Simulation summary

- hexagonal Lu3Pt2CuIn3 [#189]: r²SCAN net magnetic moment 0.00 μB/formula unit
- cubic HgIn2S4 [#227]: PBE magnetic moment per formula unit 0.00 μB
- monoclinic Cr(BF4)F [#5]: r2SCAN+rVV10 total magnetic moment 0.00 μB per formula unit
- tetragonal W2Re [#139]: r²SCAN magnetic moment 0.00 μB per formula unit
- tetragonal Mn4NiAl5 [#123]: r²SCAN (remark: other calculations of this phase find no net moment) total magnetic moment per formula unit 9.96 μB
- orthorhombic NaInSn2 [#19]: r2SCAN+rVV10 net magnetic moment 0.00 μB/formula unit
- hexagonal PaZn3 [#194]: r²SCAN net moment per formula unit 0.00 μB
- MoCdInF6 [P312]: r2SCAN+rVV10 (remark: doubtful: it relaxed to a cell whose proportions differ from the given one's by over 8%; another spin order may be lower) total spin moment 3.00 μB per formula unit
- Mn7Sn [I4/mmm]: r²SCAN (remark: not the ground state; doubtful) total magnetic moment per formula unit 10.46 μB
- cubic Ti2FePd [#225]: r²SCAN net magnetic moment 0.10 μB per formula unit
- hexagonal NiCu9 [#187]: r²SCAN total magnetic moment 0.26 μB per formula unit
- rhombohedral Bi3HfIr4O14 [#166]: r²SCAN (remark: the magnetic order is undecided) total magnetic moment 0.45 μB per formula unit
- tetragonal Ti2Mo3 [#139]: r²SCAN total magnetic moment 0.00 μB per formula unit
- orthorhombic Hf(CN2)2 [#60]: r²SCAN magnetic moment 0.00 μB per formula unit
- orthorhombic Rh2AgZn3 [#65]: r²SCAN total magnetic moment per formula unit 0.00 μB
- cubic Y2O3 [#206]: r²SCAN net moment 0.00 μB/formula unit
- monoclinic LaBiTe3 [#12]: r2SCAN+rVV10 magnetic moment 0.00 μB per formula unit
- tetragonal MnCo5Pt2 [#139]: HSE06 (remark: another spin order may be lower) magnetic moment per formula unit 14.85 μB
- trigonal Na2SnAs2S6 [#147]: r2SCAN+rVV10 magnetic moment 0.00 μB/formula unit
- rhombohedral NiMoCl6 [#148]: SOGGA magnetic moment 0.00 μB/formula unit
- TlTaTe3 [P63/mmc]: r²SCAN magnetic moment 0.00 μB/formula unit
- tetragonal Na3NbSe4 [#114]: r2SCAN+rVV10 total spin moment per formula unit 0.00 μB
- BaMn2Sb2 [I4/mmm]: vdW-DF-cx (remark: in its own antiferromagnetic order) total spin moment per formula unit 0.00 μB
- hexagonal UHg2 [#191]: PBEsol+SOC (remark: other calculations of this phase find no net moment) total spin moment 2.95 μB per formula unit